With r2SCAN with spin–orbit coupling, we obtain for CrMn5Co6 (Immm) a total spin magnetisation (μ₀M_spin) of 1.86 T. With r2SCAN, we obtain for Zr6CrSi2 (P-62m) a ρλ along the worst axis of 31.0 ×10⁻¹⁶ Ω m².